{"formula": "monoclinic lanthanum aluminum indium selenide La2AlInSe4", "sg": "Pm", "xc": "r2SCAN", "unit cell volume [Å³]": 207.4, "number of formula units Z": 1}